[BEEF-vdW] orthorhombic HgBaSe2 (Pmc2_1): unit cell volume = 532.6 Å³, number of formula units Z = 4, volume per atom = 33.29 Å³
[r²SCAN+rVV10] trigonal Pb2CsF5 (P-3m1): unit cell volume (8 atoms) = 160.4 Å³, volume per atom = 20.05 Å³
[r2SCAN] Ni3Zn (Pm-3m): unit cell volume (4 atoms) = 44.08 Å³
[PBEsol] orthorhombic Co3MnB2 (Fmm2): unit cell volume (24 atoms) = 205.7 Å³
[HSE06] tetragonal ZnAg2SiTe4 (I-4): unit cell volume = 481.4 Å³, number of atoms in the cell = 16
[HISS] La6SnSiC2 (Fm-3m): unit cell volume = 1111 Å³, number of formula units Z = 4, volume per atom = 27.77 Å³
[r2SCAN] tetragonal HgNaAs (P4/nmm): unit cell volume (Z = 2) = 143.7 Å³, volume per atom = 23.95 Å³
[r2SCAN] trigonal Au2AgPt3 (P-3m1): unit cell volume = 97.26 Å³, number of formula units Z = 1, volume per atom = 16.21 Å³